Calculated properties

BaPb2Hf3O9 [Cmmm, no. 65] by MACE-MPA-0 (machine-learned potential) → volume of the unit cell (Z = 2) 436.3 Å³
TaNb2Sb3 [Cm] by PET-OMat-S+D3(BJ) (machine-learned potential) → volume of the unit cell (24 atoms) 498.9 Å³
Y4AlIn3O12 [P-1, no. 2] by DFT (PBEsol) → volume of the unit cell 244.3 Å³, number of atoms in the cell 20
Y2Sc3N5 [Immm] by DFT (PBEsol) → volume of the unit cell (Z = 2) 248.4 Å³
Ti6MnRh5 [Cmmm, no. 65] by r2SCAN meta-GGA → volume of the unit cell (Z = 2) 346.3 Å³
ordoñezite (ZnSb2O6) by r2SCAN meta-GGA → volume of the unit cell (Z = 2) 203.8 Å³
Sn3PtS6Se2 [Cm, no. 8] by PBE+D3(BJ) → volume of the unit cell 529.0 Å³, number of formula units Z 2
TiTaMo [P3m1] by r2SCAN meta-GGA → volume of the unit cell (Z = 1) 50.16 Å³, volume per atom 16.72 Å³
LuLi [Pm-3m, no. 221] by PBE+D3(BJ) → volume of the unit cell 45.38 Å³, number of atoms in the cell 2
TaPt2Ni [I4/mmm, no. 139] by SOGGA11 → volume of the unit cell (8 atoms) 118.8 Å³
NaTe [C2/m, no. 12] by rSCAN (remark: doubtful: the cell isn't fully relaxed) → volume of the unit cell (8 atoms) 246.7 Å³
ZnMoO4 [I41/a, no. 88] by r2SCAN meta-GGA → volume of the unit cell 269.7 Å³, number of atoms in the cell 24
AlBP2 [P-6m2] by PBE+rVV10L → volume of the unit cell 83.88 Å³, number of atoms in the cell 4, volume per atom 20.97 Å³
TiIr [Pm-3m] by AM05 → volume of the unit cell 29.24 Å³, number of formula units Z 1
Sc3AgRh2Ge3 [Amm2] by HSE06 hybrid DFT → volume of the unit cell 306.1 Å³, number of formula units Z 2
Si3GeSn2 [P3m1] by PET-MAD-S 1.6 (machine-learned potential) → volume of the unit cell (6 atoms) 152.0 Å³